compound & symmetry & theory & effective mass of electrons [m_e] \\
\hline
strontium calcium neptunium nitride (Sr$_{3}$CaNp$_{2}$N$_{6}$) & C2/m, no. 12 & r2SCAN & 0.79 \\